Task: estimate the r2SCAN+rVV10 with HSE06 band edges result for C2/c Y2SiO5(11-1) on P21/m In6S7(001).
Answer: VBO (Y2SiO5 − In6S7) -2.52 eV and CBO (Y2SiO5 − In6S7) 3.34 eV

Q: What does r²SCAN give for ZnMg2BN3 (P6_3/mmc) (at 300 K)?
A: The κph is 32 W/m-K, the isotopically pure κph is 35 W/m-K, the lattice contribution to the thermal conductivity with 100 nm grains is 18 W/m-K, the lattice component of thermal diffusivity is 13 mm²/s, the volumetric heat capacity at constant volume is 2.39 MJ/(m³ K) and the heat-capacity-weighted anharmonic linewidth-to-frequency ratio in percent is 0.56.

Task: estimate the r²SCAN result for the 121Sb Mössbauer spectrum of CoSbS3 (Pnma).
Answer: Sb Mössbauer shift δ (w.r.t. InSb) -5.47 mm/s, antimony nuclear quadrupole coupling e²Qq 10.16 mm/s, electric field gradient Vzz at Sb -23.2 ×10²¹ V/m² and antimony electric field gradient (EFG) asymmetry parameter 0.19

Task: estimate the r2SCAN+rVV10 with HSE06 band edges result for a hexagonal potassium antimonide (0001)/trigonal SrMg2As2(0001) heterostructure.
Answer: VBO (K3Sb − SrMg2As2) 0.128 eV and CBO (K3Sb − SrMg2As2) -0.861 eV

Task: estimate the r2SCAN with HSE06's shift result for amorphous Al44Hf25Y17Ti14 oxide (remark: a learned potential made the glass).
Answer: theoretical Tauc gap energy ET 4.460 eV and refractive index (633 nm) 1.936

Q: What does M06-SX give for ZnBeSe2 (Pm) (remark: doubtful: it includes the strain energy of another functional's geometry)?
A: The relative energy E_rel (reference: Cm ordering) is 10.17 meV atom⁻¹.

Q: What does r2SCAN + spin-orbit coupling give for CB electrons in CsLi2O3H3 (P2_1/m)?
A: The maximum power factor per unit relaxation time (PF/τ) at 300 K is 3.0 ×10¹⁰ W/(m K² s), the maximum power factor per unit relaxation time (PF/τ) at 600 K is 8.1 ×10¹⁰ W/(m K² s) and the maximum power factor per unit relaxation time (PF/τ) at 900 K is 14 ×10¹⁰ W/(m K² s).

Task: estimate the r²SCAN result for the (110) surface of NiRh2S4 (Fd-3m) (ending in RhS2 over NiRhS2).
Answer: electron work function 5.23 eV

Task: estimate the r²SCAN result for a SnGeO4(100) slab (Cmmm) (terminated by O over SnGeO2, from the bulk band edges).
Answer: surface IP 8.66 eV

Task: estimate the r2SCAN+rVV10 shifted to the HSE06 gap result for C6H22N4O16P4Zn4 (P-1).
Answer: long-wavelength refractive index 1.63, optical permittivity ε_opt 2.65, refractive index at a wavelength of 589 nm 1.64, long-wavelength Δn 0.021, Δn at 589 nm 0.022 and Abbe number Vd 75

Q: What does r²SCAN give for SnZn2Au2 (I4/mmm)?
A: The N(EF) is 0.28 per eV per atom.

Q: What does r2SCAN with HSE06 band edges give for S substituting for As (S_As) in Ga2SrAs2 (P2/m) (site 2n at 0.24 0.5 0.02, in the growth that favours it most) (remark: further charges may be stable)?
A: The defect formation energy at the valence band maximum (q = +1) is 1.31 eV and the defect formation energy at the valence band maximum (q = -1) is 2.82 eV.

Q: What does r2SCAN+U give for CoRbO2 (C2/c)?
A: The E_form is -1.37 eV atom⁻¹.

Q: What does r2SCAN+rVV10 give for C22H18CoN2O10 (P-1)?
A: The magnetization is 0.074 T.

Task: estimate the r2SCAN+rVV10 with HSE06 band edges result for Ag on Ca's site in CaAcAgTe3 (P21/m) (in the growth that favours it most) (remark: further charges may be stable).
Answer: formation energy with the Fermi level at midgap 0.61 eV

Task: estimate the r²SCAN result for Ag2BaF6 (P-31m).
Answer: fractional change in magnetic moment per fractional change in volume 0.01 and K 43.9 GPa

Q: What does r²SCAN give for RhCoW2 (I4/mmm)?
A: The ε2 at 0.5 eV excluding the intraband (Drude) term is 53, the ε2 at 0.75 eV excluding the intraband (Drude) term is 52, the ε2 at 1 eV excluding the intraband (Drude) term is 47, the ε2 at 1.25 eV excluding the intraband (Drude) term is 46, the ε2 at 1.5 eV excluding the intraband (Drude) term is 46 and the ε2 at 2 eV excluding the intraband (Drude) term is 37.

Task: estimate the evGW0@r2SCAN result for KLi4CuO2Se (P4/mmm).
Answer: theoretical direct band gap 4.184 eV

Task: estimate the r²SCAN result for W2AlNaO8 (C2/c).
Answer: electron effective mass along the a axis 2.2 m_e and electron m* (∥ b) 2.5 m_e

Task: estimate the r²SCAN result for Ca2MgIr3Ga4 (P-4m2).
Answer: ρ × λ (worst axis) 27.7 ×10⁻¹⁶ Ω m²

Q: What does r2SCAN+rVV10 give for Fm-3m SrSe(100) on P-3m1 CaMg2As2(0001)?
A: The work per unit area to separate the interface into two free surfaces is 0.570 J/m², the shortest interfacial contact distance is 2.74 Å and the interface dipole Δ is -0.551 eV.

Q: What does r2SCAN+rVV10 give for TeSe2 (P1)?
A: The Pugh's ductility index (B/G) is 1.84, the longitudinal elastic wave velocity (vl) is 2.61 km/s, the speed of sound (transverse waves) is 1.47 km/s, the average sound speed v_avg is 1.63 km/s, the θD is 158 K and the minimum lattice thermal conductivity κ_min is 0.33 W/m-K.

Q: What does r²SCAN give for WTaN (P4/nmm)?
A: The electronic density of states N(EF) with SO coupling is 0.22 per eV per atom and the cohesion energy calculated with SO coupling is 7.45 eV atom⁻¹.

Q: What does r2SCAN + spin-orbit coupling give for argyrodite GaAg9Se6 (P2_13)?
A: The spin splitting of the valence band is 24 meV, the conduction band spin-splitting energy is 0.00 meV and the SOC-induced spin-splitting parameter α (conduction band) is 0.06 eV Å.

Task: estimate the r2SCAN+U result for VAlSc2O6 (R3).
Answer: elastic stiffness C15 23.8 GPa

Task: estimate the HSE06 result for SnFeCaF6 (P4_2nm).
Answer: max abs(m) in Fe atomic spheres 3.43 Bohr magnetons

Q: What does r²SCAN give for AlCuV2 (P2_1/m)?
A: The elastic stiffness C44 is 126 GPa and the elastic stiffness C66 is 102 GPa.

Q: What does r²SCAN give for ZnAgF3 (R-3)?
A: The E_form is -2.00 eV atom⁻¹.

Task: estimate the r²SCAN result for Mg4In15Ga (P4/mmm).
Answer: In 5s projected DOS at the Fermi level (states/eV per In atom) 0.13, In 5p projected DOS at the Fermi level (states/eV per In atom) 0.30, Ga 4s projected DOS at the Fermi level (states/eV per Ga atom) 0.15 and Ga 4p projected DOS at the Fermi level (states/eV per Ga atom) 0.30

Task: estimate the HSEsol result for SnNi2Rh (P4/mmm).
Answer: magnetic moment 0.29 μ_B/atom

Task: estimate the HSEsol result for SnCdTeO6 (P312).
Answer: theoretical bandgap 3.35 eV

Task: estimate the r2SCAN+rVV10 result for cubic LuRh2(110) grown on cubic lanthanum hafnate (110) (remark: this method failed a lab check: work of separation).
Answer: work per unit area to separate the interface into two free surfaces 1.43 J/m²